Computed values

1. PtRhV (Cmcm, #63): DFT (r2SCAN) interband ε2 (0.5 eV) 55, interband ε2 (0.75 eV) 55, interband ε2 (1 eV) 51, interband ε2 (1.25 eV) 50, interband ε2 (1.5 eV) 43, interband ε2 (2 eV) 45
2. Ir9RhV2 (P4/mmm, #123): DFT (r2SCAN) interband ε2 (3 eV) 24, interband ε2 (5 eV) 8.4
3. LaRh5Si2 (Immm, #71): DFT (r2SCAN) interband ε2 (3 eV) 14, interband ε2 (5 eV) 6.6
4. YHfCu10 (Pmmm): DFT (r2SCAN) interband ε2 (3 eV) 9.7, interband ε2 (5 eV) 6.3
5. RhYZr2 (Immm, #71): DFT (r2SCAN) interband ε2 (3 eV) 11, interband ε2 (5 eV) 9.2
6. ordered W0.75Mo0.25 (Fm-3m, #225): DFT (r2SCAN) interband ε2 (3 eV) 22, interband ε2 (5 eV) 24
7. Al3CuMg2 (P63/mmc, #194): DFT (r2SCAN) interband ε2 (0.5 eV) 110, interband ε2 (0.75 eV) 112, interband ε2 (1 eV) 68, interband ε2 (1.25 eV) 52, interband ε2 (1.5 eV) 43, interband ε2 (2 eV) 31
8. Sc2RuAu (P4/mmm): DFT (r2SCAN) interband ε2 (3 eV) 12, interband ε2 (5 eV) 9.9
9. AuTl2 (I4/mcm, #140): DFT (r2SCAN) interband ε2 (3 eV) 9.5, interband ε2 (5 eV) 4.0
10. CaCu2Zn2 (I4/mmm, #139): DFT (r2SCAN) interband ε2 (3 eV) 4.8, interband ε2 (5 eV) 3.8
11. Ag4Al2Ca (I4/mmm, #139): DFT (r2SCAN) interband ε2 (0.5 eV) 65, interband ε2 (0.75 eV) 56, interband ε2 (1 eV) 29, interband ε2 (1.25 eV) 22, interband ε2 (1.5 eV) 24, interband ε2 (2 eV) 16
12. CrSiTi (P-62m, #189): DFT (r2SCAN) interband ε2 (0.5 eV) 39, interband ε2 (0.75 eV) 27, interband ε2 (1 eV) 26, interband ε2 (1.25 eV) 28, interband ε2 (1.5 eV) 37, interband ε2 (2 eV) 22
13. PtRhZr4 (Cmmm, #65): DFT (r2SCAN) interband ε2 (0.5 eV) 39, interband ε2 (0.75 eV) 41, interband ε2 (1 eV) 33, interband ε2 (1.25 eV) 36, interband ε2 (1.5 eV) 37, interband ε2 (2 eV) 27
14. Al3Au7Ca2 (P2/m, #10): DFT (r2SCAN) interband ε2 (0.5 eV) 107, interband ε2 (0.75 eV) 62, interband ε2 (1 eV) 33, interband ε2 (1.25 eV) 22, interband ε2 (1.5 eV) 15, interband ε2 (2 eV) 8.1
15. Al2Rh3Sc (P-3m1, #164): DFT (r2SCAN) interband ε2 (3 eV) 12, interband ε2 (5 eV) 12
16. Bi2Cu2LaO4Se2 (I4/mmm, #139): r²SCAN+rVV10 interband ε2 (0.5 eV) 21, interband ε2 (0.75 eV) 1.0, interband ε2 (1 eV) 0.32, interband ε2 (1.25 eV) 0.45, interband ε2 (1.5 eV) 0.59, interband ε2 (2 eV) 2.3